DFT results

AuBiO2 [P3m1] | PBE+D3(BJ) | unit cell volume (Z = 1): 71.27 Å³
rhombohedral ScGe₃As₅ [R3m, #160] | r2SCAN+rVV10 | cell volume (hexagonal axes): 1228 Å³ | number of atoms in the cell: 54